r²SCAN run on Ag2PbP2 (space group Cmcm, no. 63) finished: V/N = 21.7 Å3/atom
HISS run on Mo3S2SeTe3 (space group Cm, no. 8), external pressure of 6 GPa finished: calculated lowest direct bandgap = 1.470 eV
r²SCAN+U run on V2MoF8 (space group C2/m, no. 12) finished: modulus of rigidity = 31.7 GPa, Young's modulus of elasticity = 84.1 GPa, transverse contraction ratio = 0.33, D_calc = 4.13 g cm⁻³, modulus of hydrostatic compression = 78.5 GPa, universal anisotropic index = 2.4
r²SCAN run on ThVO4Br (space group C2/m, no. 12) finished: average QTAIM charge of Th = 2.82 e, average QTAIM charge of V = 2.30 e, average QTAIM charge of O = -1.12 e, average QTAIM charge of Br = -0.66 e
PBEsol run on Ca2MnO3 (space group Immm, no. 71) finished: lowest q = 0 optical phonon frequency ν_opt (minus sign if imaginary) = 178.7 cm⁻¹
r²SCAN run on Zr2Pt2Zn3 (space group C2/m, no. 12) finished: NN Zn–Zn separation = 2.47 Å, distance between the nearest platinum and zinc atoms = 2.59 Å, distance between the nearest zirconium and platinum atoms = 2.74 Å
r²SCAN+SOC run on Au2Al (space group Pnma, no. 62) finished: calculated Eg = 0.00 eV [observed: Au2Al (phase not stated): band gap = 0 eV (metallic, no gap)]
r²SCAN run on Pd3Au2Al (space group Cmmm, no. 65), biaxial ε∥ = -1%, (001) plane finished: longest Pd–neighbour distance in the first coordination sphere = 3.222 Å, perpendicular strain ε⊥ along the (001) normal = 1.593 %
PBEsol run on Sr4PSbICl (space group P1, no. 1) finished: V/N = 34.6 Å3/atom
r²SCAN run on Rb2CaF4 (space group I4/mmm) finished: average QTAIM atomic volume of Rb = 26.8 Å^3, average QTAIM atomic volume of Ca = 11.1 Å^3, average QTAIM atomic volume of F = 17.5 Å^3
r²SCAN run on Na3BiO4 (space group P2/c, no. 13), evaluated at temperature T = 300 K finished: κph ∥ a = 2.9 W/m·K, κph ∥ b = 2.4 W/m·K, lattice thermal conductivity κl in the c direction = 3.4 W/m·K
r²SCAN run on AgInGa (space group Pmmm, no. 47) finished: wavelength of the reflectance dip = 700 nm, reflectivity at the dip wavelength = 71 %
r²SCAN+rVV10 run on PdAuF6 (space group P21/c, no. 14) finished: Au spin moment magnitude (with SOC) = 0.49 Bohr magnetons
HSE06 run on ordered In0.5Al0.5Sb (space group R3m, no. 160) finished: calculated maximum gap around the Fermi energy = 1.058 eV, calculated HOMO-LUMO energy gap ΔEHL = 1.058 eV
HSE06 run on MnGeS4 (space group C2/m) (remark: doubtful: it includes the strain energy of another functional's geometry) finished: formation energy = -0.39 eV per atom
r²SCAN run on YZr2Ni (space group P4mm, no. 99) finished: product of resistivity and electron mean free path along the least favourable axis = 25.5 ×10⁻¹⁶ Ω m²